Simulation summary

| Formula | System | Theory | Remark | Result |
|---|---|---|---|---|
| O₇₁.₄₃Nb₂₈.₅₇ glass | silicon on the niobium site (Si_Nb) | hybrid DFT (HSE06) | this method failed its lab check; a learned potential made the glass | standard deviation over sites of the transition level above valence band (0/-1) 0.22 eV |
| amorphous Si4O5N2 | interstitial Cu | hybrid DFT (HSE06) | this method failed its lab check in oxides; a learned potential made the glass; HSE06 spreads holes too much in silica | standard deviation over sites of the transition level above valence band (+1/0) 0.52 eV; standard deviation over sites of the transition level above valence band (0/-1) 0.92 eV; standard deviation over sites of the transition level above valence band (+1/-1) 0.59 eV |
| O₆₃.₆₄La₁₈.₁₈Hf₁₈.₁₈ glass | lead on the hafnium site (Pb_Hf) | hybrid DFT (HSE06) | this method failed its lab check; a learned potential made the glass; the carrier often lies away from the defect | standard deviation over sites of the transition level above valence band (+1/0) 0.23 eV |
| glassy In$_{0.1429}$Ga$_{0.1429}$Zn$_{0.1429}$O$_{0.5714}$ | Al$_\text{i}$ defect | hybrid DFT (HSE06) | this method failed its lab check; a learned potential made the glass; only 2 of 6 sites gave a value | standard deviation over sites of the transition level above valence band (+3/+1) 0.27 eV |
| amorphous TiO2 | interstitial Na | hybrid DFT (HSE06) | this method failed its lab check; a learned potential made the glass; the carrier often lies away from the defect | standard deviation over sites of the transition level above valence band (+1/0) 0.07 eV |
| amorphous SnO2 | interstitial O | hybrid DFT (HSE06) | this method failed its lab check; a learned potential made the glass; often metastable | standard deviation over sites of the transition level above valence band (0/-1) 0.31 eV |
| O₆₀Y₄₀ glass | oxygen vacancy defect (Vac_O) | hybrid DFT (HSE06) | this method failed its lab check; a learned potential made the glass | standard deviation over sites of the transition level above valence band (+2/+1) 0.45 eV; standard deviation over sites of the transition level above valence band (-1/-2) 0.13 eV |
| O₆₀Sc₄₀ glass | tin on the scandium site (Sn_Sc) | hybrid DFT (HSE06) | this method failed its lab check; a learned potential made the glass | standard deviation over sites of the transition level above valence band (+1/0) 0.16 eV; standard deviation over sites of the transition level above valence band (0/-1) 0.25 eV; standard deviation over sites of the transition level above valence band (+1/-1) 0.13 eV |
| O₆₀In₄₀ glass | oxygen interstitial (Oᵢ) | hybrid DFT (HSE06) | this method failed its lab check; a learned potential made the glass; often metastable | standard deviation over sites of the transition level above valence band (0/-1) 0.29 eV |
| O₆₀La₂₀Al₂₀ glass | phosphorus on the oxygen site (P_O) | hybrid DFT (HSE06) | this method failed its lab check; a learned potential made the glass | standard deviation over sites of the transition level above valence band (+1/0) 0.36 eV; standard deviation over sites of the transition level above valence band (0/-1) 0.21 eV; standard deviation over sites of the transition level above valence band (+1/-1) 0.22 eV |
| O₆₆.₆₇Si₃₃.₃₃ glass | scandium on the silicon site (Sc_Si) | hybrid DFT (HSE06) | this method failed its lab check; a learned potential made the glass; HSE06 spreads holes too much in silica | standard deviation over sites of the transition level above valence band (0/-1) 0.24 eV |
| O₆₆.₆₇Ge₃₃.₃₃ glass | holes trapped by the film itself | hybrid DFT (HSE06) | this method failed its lab check; a learned potential made the glass | standard deviation over sites of the transition level above valence band (+2/+1) 0.32 eV; standard deviation over sites of the transition level above valence band (+1/0) 0.11 eV; standard deviation over sites of the transition level above valence band (+2/0) 0.11 eV |
| amorphous Si3N4 | Yb on Si's site | hybrid DFT (HSE06) | this method failed its lab check in oxides; a learned potential made the glass | standard deviation over sites of the transition level above valence band (0/-1) 0.36 eV; standard deviation over sites of the transition level above valence band (-1/-2) 0.46 eV |
| amorphous Hf2Si2O5N2 | Ta on Hf's site | hybrid DFT (HSE06) | this method failed its lab check in oxides; a learned potential made the glass | standard deviation over sites of the transition level above valence band (+1/0) 0.33 eV; standard deviation over sites of the transition level above valence band (0/-1) 0.31 eV; standard deviation over sites of the transition level above valence band (+1/-1) 0.26 eV |
| amorphous Al2O3 | I on O's site | hybrid DFT (HSE06) | this method failed its lab check; a learned potential made the glass; the carrier often lies away from the defect | standard deviation over sites of the transition level above valence band (+1/0) 0.25 eV; standard deviation over sites of the transition level above valence band (0/-1) 0.68 eV; standard deviation over sites of the transition level above valence band (+1/-1) 0.42 eV |
| O₇₁.₄₃Ta₂₈.₅₇ glass | silicon on the tantalum site (Si_Ta) | hybrid DFT (HSE06) | this method failed its lab check; a learned potential made the glass; the carrier often lies away from the defect | standard deviation over sites of the transition level above valence band (0/-1) 0.32 eV; standard deviation over sites of the transition level above valence band (-1/-2) 0.20 eV; standard deviation over sites of the transition level above valence band (-2/-3) 0.35 eV; standard deviation over sites of the transition level above valence band (-1/-3) 0.26 eV |
| O₆₆.₆₇Hf₁₆.₆₇Si₁₆.₆₇ glass | zirconium on the silicon site (Zr_Si) | hybrid DFT (HSE06) | this method failed its lab check; a learned potential made the glass | standard deviation over sites of the transition level above valence band (+1/0) 0.32 eV |
| O₆₆.₆₇Te₃₃.₃₃ glass | hafnium on the tellurium site (Hf_Te) | hybrid DFT (HSE06) | this method failed its lab check; a learned potential made the glass; the carrier often lies away from the defect | standard deviation over sites of the transition level above valence band (+1/0) 0.20 eV; standard deviation over sites of the transition level above valence band (0/-1) 0.29 eV |